{"formula": "MnCo2Ga3", "sg": "P4/mmm", "xc": "HSE06", "remark": "doubtful", "cell volume V [Å³]": 80.06, "number of formula units Z": 1}
{"formula": "Mg4S2SeTe", "sg": "P3m1", "xc": "PBE", "cell volume V [Å³]": 212.6, "number of atoms in the cell": 8}
{"formula": "Fe3AlSi2", "sg": "P4/mmm", "xc": "MACE-MPA-0 (machine-learned potential)", "cell volume V [Å³]": 63.71, "number of atoms in the cell": 6}
{"formula": "CaPd4Al6", "sg": "P-6m2", "xc": "r²SCAN", "cell volume V [Å³]": 184.5, "number of formula units Z": 1}
{"formula": "ZnNbF6", "sg": "P-1", "xc": "r²SCAN", "cell volume V (Z = 1) [Å³]": 109.5, "volume per atom [Å³]": 13.69}
{"formula": "Heusler Ni2TaGa", "xc": "r²SCAN", "cell volume V [Å³]": 207.7, "number of formula units Z": 4}
{"formula": "TlNb(PO4)2", "sg": "C2/m", "xc": "r²SCAN", "cell volume V [Å³]": 378.0, "number of atoms in the cell": 24, "volume per atom [Å³]": 15.75}
{"formula": "La2WO6", "sg": "I-42m", "xc": "PBEsol", "cell volume V [Å³]": 293.7, "number of atoms in the cell": 18}
{"formula": "TaMoCo4Ni2", "sg": "Amm2", "xc": "PET-OMat-S (machine-learned potential)", "cell volume V (16 atoms) [Å³]": 189.2, "volume per atom [Å³]": 11.83}
{"formula": "TaW2Al", "sg": "Immm", "xc": "PBEsol", "cell volume V (8 atoms) [Å³]": 126.7}
{"formula": "C4H9PO4S", "sg": "Pc", "xc": "HSE06+D3", "cell volume V [Å³]": 415.5, "number of formula units Z": 2}
{"formula": "Cs4InI5", "sg": "I4", "xc": "r2SCAN+rVV10", "cell volume V [Å³]": 1065, "number of formula units Z": 2}
{"formula": "AgZnAsS4", "sg": "I-4", "xc": "r²SCAN", "cell volume V (Z = 2) [Å³]": 324.1, "volume per atom [Å³]": 23.15}
{"formula": "Mg4Pd3In8", "sg": "P-4m2", "xc": "r²SCAN", "cell volume V [Å³]": 323.9, "number of formula units Z": 1, "volume per atom [Å³]": 21.59}
{"formula": "MgLa2Zn", "sg": "Fm-3m", "xc": "optB86b-vdW", "cell volume V [Å³]": 446.0, "number of formula units Z": 4, "volume per atom [Å³]": 27.87}
{"formula": "CdZrN2", "sg": "P3m1", "xc": "PBEsol", "cell volume V (Z = 1) [Å³]": 54.47}
{"formula": "BaSrPt2O6", "sg": "Amm2", "xc": "MACE-MPA-0 (machine-learned potential)", "cell volume V [Å³]": 271.9, "number of atoms in the cell": 20}
{"formula": "C14H14N4Se6", "sg": "P-1", "xc": "rVV10", "cell volume V [Å³]": 438.6, "number of formula units Z": 1, "volume per atom [Å³]": 11.54}
{"formula": "Ta2NbAsN2", "sg": "Amm2", "xc": "PBEsol", "cell volume V [Å³]": 152.1, "number of atoms in the cell": 12, "volume per atom [Å³]": 12.68}
{"formula": "barium indium tantalate", "sg": "R-3m", "xc": "r²SCAN", "cell volume V (hexagonal axes) [Å³]": 864.0, "number of atoms in the cell": 60, "volume per atom [Å³]": 14.40}
{"formula": "NbSbO4", "sg": "Pna21", "xc": "PBE", "cell volume V [Å³]": 342.2, "number of formula units Z": 4, "volume per atom [Å³]": 14.26}
{"formula": "AgHg2GaS4", "sg": "I-42m", "xc": "BLYP", "cell volume V [Å³]": 420.6, "number of formula units Z": 2}
{"formula": "CuSbS", "sg": "Pnma", "xc": "BLYP", "cell volume V [Å³]": 300.7, "number of atoms in the cell": 12}
{"formula": "Sc2TaCo9", "sg": "R-3m", "xc": "r²SCAN", "cell volume V (hexagonal axes) [Å³]": 463.0, "number of formula units Z": 3}